DFT results

monoclinic PdSeO3 (palladium(II) selenite) (P21/m) was studied in rev-vdW-DF2, where its unit cell volume (10 atoms) equals 150.8 Å³.
monoclinic ZnPdY (C2/m) was studied in DFT (r2SCAN), where its unit cell volume equals 234.1 Å³, its number of atoms in the cell equals 12 and its volume per atom equals 19.51 Å³.
tetragonal Co3Mn (P4/mmm) was studied in PET-OMat-S (machine-learned potential), where its cell volume V (4 atoms) equals 45.67 Å³.
monoclinic VCl4 (vanadium(IV) chloride) (P2/m) was studied in r2SCAN+U+rVV10, where its unit cell volume (Z = 1) equals 116.1 Å³.
Within DFT (r2SCAN), orthorhombic AgCuNi3Ca (Amm2) is found to have a unit cell volume of 179.3 Å³ and a number of atoms in the cell of 12.
Within DFT (r2SCAN), cubic MoH2 (molybdenum dihydride) (Fm-3m) is found to have a unit cell volume (12 atoms) of 84.84 Å³.
cubic Laves phase Cr2Nb was studied in hybrid DFT (HSE06), where its conventional cell volume equals 324.2 Å³ and its number of atoms in the cell equals 24.
Within r2SCAN+rVV10, C6H6CdN4O4 (P-1) is found to have a unit-cell volume (42 atoms) of 440.6 Å³.
tetragonal W2Ca3N6 (I4/mmm) was studied in hybrid DFT (HSE06), where its conventional cell volume (22 atoms) equals 296.0 Å³.
BSb (F-43m) was studied in DFT-PBEsol, where its cell volume V equals 143.4 Å³ and its number of atoms in the cell equals 8.
monoclinic Al10Ge2O19 (Pm) was studied in DFT (r2SCAN), where its volume of the unit cell (31 atoms) equals 354.6 Å³ and its volume per atom equals 11.44 Å³.
Within r2SCAN+rVV10, Na2(NH3)2B12H12 (P-3m1) is found to have a unit-cell volume (34 atoms) of 308.4 Å³.